low quartz (SiO2)
functional: PET-OMat-S (machine-learned potential)
unit cell volume (Z = 3): 119.6 Å³
volume per atom: 13.29 Å³

ferroelectric LiNbO3 [R3c]
functional: PET-OMAD-S (machine-learned potential)
unit cell volume (hexagonal axes): 315.5 Å³
number of atoms in the cell: 30

K6PbGeSe6 [Cm]
functional: WC
unit-cell volume (Z = 2): 906.8 Å³

Ag2ClBr [Fmm2]
functional: PET-MAD-S 1.6 (machine-learned potential)
volume of the conventional unit cell: 1013 Å³
number of formula units Z: 8

KNaMg2F6 [Fm-3m]
functional: GGA-PBE
unit cell volume: 514.8 Å³
number of formula units Z: 4

CoPS [P213]
functional: PET-OMat-S (machine-learned potential)
cell volume: 158.4 Å³
number of formula units Z: 4
volume per atom: 13.20 Å³

Cu3Ni [I4/mmm]
functional: DFT-LDA
cell volume: 86.21 Å³
number of atoms in the cell: 8
volume per atom: 10.78 Å³

HgAl2O(BO3)2 [R32]
functional: r²SCAN+rVV10
volume of the conventional unit cell (hexagonal axes): 468.0 Å³
number of formula units Z: 3

Ti2RuZn [P4/mmm]
functional: HSE
unit-cell volume (4 atoms): 59.08 Å³

Co3CuSi4 [R3]
functional: r²SCAN
volume of the conventional unit cell (hexagonal axes, Z = 3): 261.8 Å³

Sc2Zn3Si [Fmmm]
functional: r²SCAN
volume of the conventional unit cell: 804.0 Å³
number of formula units Z: 8

MgCdS2 [R-3m]
functional: PET-OMAD-S (machine-learned potential)
unit cell volume (hexagonal axes): 223.3 Å³
number of formula units Z: 3
volume per atom: 18.61 Å³

Pb4O3Br2 [Pbam]
functional: HSE06+D3
cell volume: 854.6 Å³
number of atoms in the cell: 36

ordered In0.4Ga0.6P [Imm2]
functional: HSE
volume of the conventional unit cell (20 atoms): 447.9 Å³

Cd2Zn8Se3STe6 [Pm]
functional: Stillinger-Weber (force field)
conventional cell volume: 532.5 Å³
number of formula units Z: 1

FeCo [P-3m1]
functional: r²SCAN
conventional cell volume: 136.6 Å³
number of atoms in the cell: 12